Crystal & Symmetry & Functional & Density of states within about 0.4 eV of the Fermi energy [states/eV per atom] & Energy relative to the composition-weighted average of BaCaBi and BaSrBi in their P4/nmm forms [meV per atom] \\
\hline
Ba2SrCaBi2 & P-4m2 & r2SCAN+rVV10 & 1.089 & 8.299 \\